DFT results

PdPt3Au in C2/m, no. 12
functional: r²SCAN
theoretical electronic band gap E_g with SOC included: 0.00 eV

Y4Pt2In5 in P2/m, no. 10
functional: r²SCAN
spectral width of the indefinite-permittivity range: 0.00 eV
average interband ε₂ between 800 and 2500 nm: 40

FePd2Zn in P4/mmm, (110) surface, 5.9 Å film
functional: HSE
magnetic moment: 0.92 μB per atom

Ag2GeTe3 in Cm, no. 8, neutral Ag self-interstitial, 30-atom cell, from the pure elements
functional: HSE
remark: doubtful: it includes the strain energy of another functional's geometry
E_form: 0.38 eV